First-principles data

Q: What does r2SCAN + spin-orbit coupling give for holes in BaP8 (P-1) (remark: The undoped crystal's own electrons and holes change the coefficient by 10 μV/K or more up to 10¹⁸ per cm³ at 900 K, and the second set's often at heavier doping and lower temperature too. Those values hang on the gap, and on giving electrons and holes the same relaxation time. r2SCAN usually makes a gap too narrow. HSE06 gives these bands a gap of 1.44 eV)?
A: The highest power factor over relaxation time (300 K) is 9.7 ×10¹⁰ W/(m K² s), the highest power factor over relaxation time (600 K) is 18 ×10¹⁰ W/(m K² s) and the highest power factor over relaxation time (900 K) is 21 ×10¹⁰ W/(m K² s).

Q: What does HSE06 + spin-orbit coupling give for p-type conduction in triclinic CaP3 (P-1, No. 2)?
A: The highest power factor over relaxation time (with a coefficient of at least 100 microvolt per K, 300 K) is 5.1 ×10¹⁰ W/(m K² s).

Q: What does HSE06 + spin-orbit coupling give for CB electrons in monoclinic AsInS (P21/m, No. 11)?
A: The highest power factor over relaxation time (with a coefficient of at least 100 microvolt per K, 600 K) is 57 ×10¹⁰ W/(m K² s).

Task: estimate the r2SCAN + spin-orbit coupling result for CB electrons in orthorhombic MgO6Pd2Pt (Cmmm, No. 65) (remark: The undoped crystal's own electrons and holes change the coefficient by 10 μV/K or more up to 10²⁰ per cm³ at 300 K, up to 10²¹ at 600 K and up to 10²¹ at 900 K, and the second set's often at heavier doping and lower temperature too. Those values, of which some even have their sign reversed, hang on the gap, and on giving electrons and holes the same relaxation time. r2SCAN usually makes a gap too narrow. HSE06 gives these bands a gap of 0.32 eV).
Answer: highest power factor over relaxation time (with a coefficient of at least 100 microvolt per K, 300 K) 9.5 ×10¹⁰ W/(m K² s)

Task: estimate the HSE06 + spin-orbit coupling result for electrons in TlCuHfSe3 (Cmcm).
Answer: highest power factor over relaxation time (300 K) 35 ×10¹⁰ W/(m K² s), highest power factor over relaxation time (600 K) 62 ×10¹⁰ W/(m K² s) and highest power factor over relaxation time (900 K) 79 ×10¹⁰ W/(m K² s)

Q: What does r2SCAN + spin-orbit coupling give for CB electrons in monoclinic Au3P7Sn (P21/m, No. 11) (remark: The undoped crystal's own electrons and holes change the coefficient by 10 μV/K or more up to 10¹⁸ per cm³ at 300 K, up to 10¹⁹ at 600 K and up to 10²⁰ at 900 K, and the second set's often at heavier doping and lower temperature too. Those values hang on the gap, and on giving electrons and holes the same relaxation time. r2SCAN usually makes a gap too narrow. HSE06 gives these bands a gap of 0.47 eV)?
A: The highest power factor over relaxation time (with a coefficient of at least 100 microvolt per K, 300 K) is 5.3 ×10¹⁰ W/(m K² s), the highest power factor over relaxation time (with a coefficient of at least 100 microvolt per K, 600 K) is 12 ×10¹⁰ W/(m K² s) and the highest power factor over relaxation time (with a coefficient of at least 100 microvolt per K, 900 K) is 26 ×10¹⁰ W/(m K² s).

Task: estimate the r2SCAN + spin-orbit coupling result for p-type conduction in orthorhombic ordered W0.5Mo0.5Se2 (Cmm2, No. 35) (remark: The undoped crystal's own electrons and holes change the coefficient by 10 μV/K or more up to 10¹⁸ per cm³ at 900 K, and the second set's often at heavier doping and lower temperature too. Those values hang on the gap, and on giving electrons and holes the same relaxation time. r2SCAN usually makes a gap too narrow. HSE06 gives these bands a gap of 1.43 eV).
Answer: highest power factor over relaxation time (300 K) 8.1 ×10¹⁰ W/(m K² s), highest power factor over relaxation time (600 K) 23 ×10¹⁰ W/(m K² s) and highest power factor over relaxation time (900 K) 38 ×10¹⁰ W/(m K² s)

Task: estimate the HSE06 + spin-orbit coupling result for electrons in Bi2ZnZrO6 (R3).
Answer: highest power factor over relaxation time (300 K) 9.6 ×10¹⁰ W/(m K² s), highest power factor over relaxation time (600 K) 23 ×10¹⁰ W/(m K² s) and highest power factor over relaxation time (900 K) 32 ×10¹⁰ W/(m K² s)